Simulation summary

Formula & Symmetry & Method & Result \\
\hline
tetragonal Ca2 Ga12 Ir1 & P4/mmm & r²SCAN & unscreened plasma energy of free electrons 4.93 eV; least unscreened plasma energy over polarisations 2.59 eV; lowest plasmon 14.06 eV; sunlight absorbed by an opaque piece 37 %; daylight through a 10 nm film 16 %; width of hyperbolic range 0.00 eV \\
Er3Cu4Sn4 & Immm & r²SCAN & unscreened plasma energy of free electrons 3.22 eV; least unscreened plasma energy over polarisations 2.56 eV; lowest plasmon 14.34 eV; sunlight absorbed by an opaque piece 49 %; daylight through a 10 nm film 24 %; width of hyperbolic range 0.00 eV \\
monoclinic S5 Si1 Y5 & C2/m & r²SCAN & unscreened plasma energy of free electrons 2.95 eV; least unscreened plasma energy over polarisations 2.58 eV; lowest plasmon 1.12 eV; width of clear window above plasmon 0.20 eV; sunlight absorbed by an opaque piece 71 %; daylight through a 10 nm film 63 % \\
tetragonal Ir1 Pd3 Ti8 & P4/mmm & r²SCAN & unscreened plasma energy of free electrons 3.95 eV; least unscreened plasma energy over polarisations 2.62 eV; lowest plasmon 11.22 eV; plasmonic quality −ε1/ε2 at 633 nm 0.05; sunlight absorbed by an opaque piece 40 %; daylight through a 10 nm film 17 % \\
Sr2AuSi & P21/m & r²SCAN & unscreened plasma energy of free electrons 2.62 eV; least unscreened plasma energy over polarisations 1.76 eV; lowest plasmon 11.03 eV; plasmonic quality −ε1/ε2 at 633 nm 0.25; sunlight absorbed by an opaque piece 55 %; daylight through a 10 nm film 43 % \\
La3Ag2Al9 & Immm & r²SCAN & unscreened plasma energy of free electrons 3.03 eV; least unscreened plasma energy over polarisations 2.72 eV; lowest plasmon 13.11 eV; plasmonic quality −ε1/ε2 at 633 nm 0.07; sunlight absorbed by an opaque piece 39 %; daylight through a 10 nm film 17 % \\
tetragonal Ca2 Mg1 Pd5 Zn2 & P4/mbm & r²SCAN & unscreened plasma energy of free electrons 4.45 eV; least unscreened plasma energy over polarisations 3.67 eV; lowest plasmon 8.17 eV; plasmonic quality −ε1/ε2 at 633 nm 0.70; sunlight absorbed by an opaque piece 35 %; daylight through a 10 nm film 36 % \\
orthorhombic In3 Y2 Zn3 & Pmmm & r²SCAN & unscreened plasma energy of free electrons 5.24 eV; least unscreened plasma energy over polarisations 4.88 eV; lowest plasmon 12.55 eV; plasmonic quality −ε1/ε2 at 633 nm 0.37; sunlight absorbed by an opaque piece 34 %; daylight through a 10 nm film 15 % \\
orthorhombic Ni1 O3 Pr1 & Pnma & r2SCAN+U & unscreened plasma energy of free electrons 2.81 eV; least unscreened plasma energy over polarisations 2.71 eV; sunlight absorbed by an opaque piece 71 %; daylight through a 10 nm film 75 %; width of hyperbolic range 0.00 eV; mean interband ε2 from 800 to 2500 nm 6.3 \\
orthorhombic Mo3 Nb2 Ti3 & Immm & r²SCAN & unscreened plasma energy of free electrons 5.40 eV; least unscreened plasma energy over polarisations 4.98 eV; lowest plasmon 10.96 eV; plasmonic quality −ε1/ε2 at 633 nm 0.13; sunlight absorbed by an opaque piece 33 %; daylight through a 10 nm film 17 % \\
hexagonal Au1 Mg3 Pt2 Sc3 & P$\bar{6}$2m & r²SCAN & unscreened plasma energy of free electrons 3.53 eV; least unscreened plasma energy over polarisations 2.69 eV; lowest plasmon 5.13 eV; plasmonic quality −ε1/ε2 at 633 nm 0.48; sunlight absorbed by an opaque piece 36 %; daylight through a 10 nm film 28 % \\
cubic palladium diarsenide & Pa$\bar{3}$ & r²SCAN & unscreened plasma energy of free electrons 2.04 eV; lowest plasmon 20.06 eV; sunlight absorbed by an opaque piece 42 %; daylight through a 10 nm film 13 %; mean interband ε2 from 800 to 2500 nm 29 \\
AuGe2 & Pnnm & r²SCAN & unscreened plasma energy of free electrons 5.71 eV; least unscreened plasma energy over polarisations 3.82 eV; lowest plasmon 16.02 eV; sunlight absorbed by an opaque piece 38 %; daylight through a 10 nm film 13 %; width of hyperbolic range 0.00 eV \\
tetragonal In15 Mg1 Sn4 & P4/mmm & r²SCAN & unscreened plasma energy of free electrons 7.59 eV; least unscreened plasma energy over polarisations 6.39 eV; lowest plasmon 11.54 eV; plasmonic quality −ε1/ε2 at 633 nm 2.1; sunlight absorbed by an opaque piece 11 %; daylight through a 10 nm film 13 % \\
Zr6IrAl2 & P-62m & r²SCAN & unscreened plasma energy of free electrons 3.84 eV; least unscreened plasma energy over polarisations 2.57 eV; lowest plasmon 15.58 eV; sunlight absorbed by an opaque piece 43 %; daylight through a 10 nm film 23 %; width of hyperbolic range 0.00 eV \\
tetragonal Al3 Au4 In1 La2 & P$\bar{4}$m2 & r²SCAN & unscreened plasma energy of free electrons 4.86 eV; least unscreened plasma energy over polarisations 3.66 eV; lowest plasmon 11.61 eV; plasmonic quality −ε1/ε2 at 633 nm 0.26; sunlight absorbed by an opaque piece 39 %; daylight through a 10 nm film 30 % \\
ScHf3Cu2 & P4mm & r²SCAN & unscreened plasma energy of free electrons 3.58 eV; least unscreened plasma energy over polarisations 2.57 eV; lowest plasmon 15.26 eV; sunlight absorbed by an opaque piece 41 %; daylight through a 10 nm film 21 %; width of hyperbolic range 0.00 eV \\
tetragonal B2 Fe2 Ta1 & I4/mmm & r²SCAN & unscreened plasma energy of free electrons 5.13 eV; least unscreened plasma energy over polarisations 4.64 eV; lowest plasmon 22.43 eV; sunlight absorbed by an opaque piece 40 %; daylight through a 10 nm film 22 %; width of hyperbolic range 0.00 eV \\
Ru3P2 & P-3m1 & r²SCAN & unscreened plasma energy of free electrons 5.35 eV; least unscreened plasma energy over polarisations 4.86 eV; sunlight absorbed by an opaque piece 45 %; daylight through a 10 nm film 24 %; mean interband ε2 from 800 to 2500 nm 23 \\
tetragonal Cd1 Dy2 Ge2 & P4/mbm & r²SCAN & unscreened plasma energy of free electrons 2.98 eV; least unscreened plasma energy over polarisations 2.73 eV; lowest plasmon 14.84 eV; sunlight absorbed by an opaque piece 51 %; daylight through a 10 nm film 21 %; width of hyperbolic range 0.00 eV \\
orthorhombic Ge7 La3 Rh2 & Cmmm & r²SCAN & unscreened plasma energy of free electrons 3.75 eV; least unscreened plasma energy over polarisations 2.44 eV; lowest plasmon 14.21 eV; sunlight absorbed by an opaque piece 42 %; daylight through a 10 nm film 22 %; width of hyperbolic range 0.00 eV \\
orthorhombic Au2 Ga3 Mg1 & Immm & r²SCAN & unscreened plasma energy of free electrons 5.29 eV; least unscreened plasma energy over polarisations 4.23 eV; lowest plasmon 14.00 eV; plasmonic quality −ε1/ε2 at 633 nm 0.46; sunlight absorbed by an opaque piece 29 %; daylight through a 10 nm film 16 % \\
CaAcZnGa & F-43m & r²SCAN & unscreened plasma energy of free electrons 3.77 eV; lowest plasmon 11.53 eV; plasmonic quality −ε1/ε2 at 633 nm 0.12; sunlight absorbed by an opaque piece 37 %; daylight through a 10 nm film 17 %; mean interband ε2 from 800 to 2500 nm 34 \\
rhombohedral Ga1 In2 Pd4 Sr1 & R$\bar{3}$m & r²SCAN & unscreened plasma energy of free electrons 5.80 eV; least unscreened plasma energy over polarisations 4.17 eV; lowest plasmon 10.84 eV; plasmonic quality −ε1/ε2 at 633 nm 0.71; sunlight absorbed by an opaque piece 32 %; daylight through a 10 nm film 44 % \\
tetragonal Pd2 Sn2 Y1 & P4/nmm & r²SCAN & unscreened plasma energy of free electrons 5.27 eV; least unscreened plasma energy over polarisations 5.08 eV; lowest plasmon 13.06 eV; plasmonic quality −ε1/ε2 at 633 nm 0.57; sunlight absorbed by an opaque piece 40 %; daylight through a 10 nm film 38 % \\
trigonal Au1 Pt2 Te3 & P$\bar{3}$m1 & r²SCAN & unscreened plasma energy of free electrons 2.91 eV; least unscreened plasma energy over polarisations 2.58 eV; lowest plasmon 16.57 eV; plasmonic quality −ε1/ε2 at 633 nm 0.13; sunlight absorbed by an opaque piece 40 %; daylight through a 10 nm film 16 % \\
Y2NiPt & Pmn21 & r²SCAN & unscreened plasma energy of free electrons 3.62 eV; least unscreened plasma energy over polarisations 2.86 eV; lowest plasmon 12.41 eV; plasmonic quality −ε1/ε2 at 633 nm 0.10; sunlight absorbed by an opaque piece 41 %; daylight through a 10 nm film 25 % \\
tetragonal Al4 Fe1 Ir5 & P4/mmm & r²SCAN & unscreened plasma energy of free electrons 3.82 eV; least unscreened plasma energy over polarisations 2.87 eV; sunlight absorbed by an opaque piece 48 %; daylight through a 10 nm film 27 %; width of hyperbolic range 0.00 eV; mean interband ε2 from 800 to 2500 nm 27 \\
tetragonal niobium digermanide & I4/mmm & r²SCAN & unscreened plasma energy of free electrons 5.43 eV; least unscreened plasma energy over polarisations 4.58 eV; lowest plasmon 19.22 eV; sunlight absorbed by an opaque piece 42 %; daylight through a 10 nm film 17 %; width of hyperbolic range 0.00 eV \\
ScTiPdPt & F-43m & r²SCAN & unscreened plasma energy of free electrons 4.88 eV; lowest plasmon 11.29 eV; plasmonic quality −ε1/ε2 at 633 nm 0.85; sunlight absorbed by an opaque piece 40 %; daylight through a 10 nm film 54 %; mean interband ε2 from 800 to 2500 nm 32 \\
Ti3VIn2 & P-3m1 & r²SCAN & unscreened plasma energy of free electrons 2.13 eV; least unscreened plasma energy over polarisations 1.89 eV; lowest plasmon 14.56 eV; sunlight absorbed by an opaque piece 47 %; daylight through a 10 nm film 21 %; width of hyperbolic range 0.00 eV \\
tetragonal Ge1 S1 Y1 & P4/nmm & r²SCAN & unscreened plasma energy of free electrons 5.59 eV; least unscreened plasma energy over polarisations 1.17 eV; lowest plasmon 17.42 eV; plasmonic quality −ε1/ε2 at 633 nm 0.59; sunlight absorbed by an opaque piece 46 % \\